Calculations on Mg1 Ni3 Si2 (space group P6/mmm) with r2SCAN yield a stiffness coefficient c11 of 234 GPa, a stiffness coefficient c12 of 89.7 GPa, a stiffness coefficient c13 of 118 GPa, a stiffness coefficient c33 of 356 GPa and a stiffness coefficient c44 of 90.0 GPa.
With r2SCAN, we obtain for F15 Sc1 Zr3 (space group R-3c) a stiffness coefficient c11 of 155 GPa, a stiffness coefficient c12 of 55.0 GPa, a stiffness coefficient c13 of 76.6 GPa, a stiffness coefficient c33 of 193 GPa, a stiffness coefficient c44 of 91.8 GPa and a stiffness coefficient c14 of 41.1 GPa.
With r2SCAN+rVV10, we obtain for Hf1 S4 Te1 (space group C2/m) a stiffness coefficient c44 of 45.5 GPa, a stiffness coefficient c55 of 31.2 GPa, a stiffness coefficient c66 of 15.3 GPa, a stiffness coefficient c15 of -13.2 GPa, a stiffness coefficient c25 of -5.1 GPa and a stiffness coefficient c35 of -34.6 GPa.
With r2SCAN, we obtain for Ir5 Sc4 Zn1 (space group P4/mmm) a stiffness coefficient c11 of 288 GPa, a stiffness coefficient c12 of 137 GPa, a stiffness coefficient c13 of 133 GPa, a stiffness coefficient c33 of 306 GPa, a stiffness coefficient c44 of 93.3 GPa and a stiffness coefficient c66 of 103 GPa.
With r2SCAN, we obtain for Ag3 Al1 F6 (space group C2/m) a stiffness coefficient c11 of 97.6 GPa, a stiffness coefficient c12 of 56.4 GPa, a stiffness coefficient c13 of 91.1 GPa, a stiffness coefficient c22 of 74.9 GPa, a stiffness coefficient c23 of 51.6 GPa and a stiffness coefficient c33 of 153 GPa.
With r2SCAN, we obtain for Au4 Sc2 Zn5 (space group Fmmm) a stiffness coefficient c11 of 194 GPa, a stiffness coefficient c12 of 74.9 GPa, a stiffness coefficient c13 of 77.2 GPa, a stiffness coefficient c22 of 179 GPa, a stiffness coefficient c23 of 63.2 GPa and a stiffness coefficient c33 of 195 GPa.
Calculations on I4 K1 Sb1 (space group C2/m) with r2SCAN+rVV10 yield a stiffness coefficient c44 of 7.0 GPa, a stiffness coefficient c55 of 5.9 GPa, a stiffness coefficient c66 of 6.7 GPa, a stiffness coefficient c15 of -1.4 GPa, a stiffness coefficient c25 of 0.6 GPa and a stiffness coefficient c35 of -0.4 GPa.
Calculations on Nb1 Rh1 Ta14 (space group Cmmm) with r2SCAN yield a stiffness coefficient c11 of 297 GPa, a stiffness coefficient c12 of 161 GPa, a stiffness coefficient c13 of 159 GPa, a stiffness coefficient c22 of 298 GPa, a stiffness coefficient c23 of 164 GPa and a stiffness coefficient c33 of 299 GPa.
Calculations on La4 Mg1 Te7 (space group Cm) with r2SCAN+rVV10 yield a stiffness coefficient c46 of 1.7 GPa.
With r2SCAN, we obtain for C6 Hf5 Zr1 (space group C2/m) a stiffness coefficient c46 of 8.4 GPa.
Calculations on Cu1 Ni4 Rh4 (space group I4/mmm) with r2SCAN yield a stiffness coefficient c11 of 367 GPa, a stiffness coefficient c12 of 118 GPa, a stiffness coefficient c13 of 177 GPa, a stiffness coefficient c33 of 277 GPa, a stiffness coefficient c44 of 141 GPa and a stiffness coefficient c66 of 63.8 GPa.
Calculations on CuFeAlO4 (space group P21) with r2SCAN+U and HSE06 yield a stiffness coefficient c46 of 3.6 GPa.